Computed values

[r2SCAN meta-GGA] hexagonal GaOPSr (P63mc) (remark: signs depend on the cell's orientation): piezoelectric stress coefficient (e15) = 0.48 C/m², piezoelectric stress coefficient (e31) = 0.39 C/m², piezoelectric stress coefficient (e33) = -0.04 C/m²
[r2SCAN+U] rhombohedral Li2NiO8Sn3 (R-3m): field gradient Vzz (Li) = 0.021 ×10²¹ V/m², field gradient's asymmetry (Li) = 0.00, quadrupole coupling size (Li) = 0.020 MHz, highest NQR line (Li) = 0.010 MHz, field gradient Vzz (Ni) = -0.45 ×10²¹ V/m², field gradient's asymmetry (Ni) = 0.00